L10 FePt was studied in AM05, where its cell volume equals 26.65 Å³, its number of atoms in the cell equals 2 and its volume per atom equals 13.32 Å³.

Within DFT-PBEsol, InAlSb2 in #156 is found to have a cell volume of 127.4 Å³, a number of formula units Z of 1 and a volume per atom of 31.84 Å³.